First-principles data

When NaAl11O17 [R3m] is calculated with r²SCAN, the average Bader volume per Na atom is 11.0 Å^3, the average Bader volume per Al atom is 3.3 Å^3 and the average Bader volume per O atom is 14.6 Å^3.
We ran r²SCAN on K2SrAcO4 [P2/m] and found that its average Bader volume per K atom is 20.2 Å^3, its average Bader volume per Sr atom is 17.4 Å^3, its average Bader volume per Ac atom is 22.0 Å^3 and its average Bader volume per O atom is 18.4 Å^3.
When NbNiGa [P6_3/mmc] is calculated with r²SCAN, the average Bader volume per Nb atom is 14.2 Å^3, the average Bader volume per Ni atom is 13.8 Å^3 and the average Bader volume per Ga atom is 14.5 Å^3.
When Y4AuTe3 [Cmmm] is calculated with r²SCAN+rVV10, the average Bader volume per Y atom is 16.8 Å^3, the average Bader volume per Au atom is 38.7 Å^3 and the average Bader volume per Te atom is 40.6 Å^3.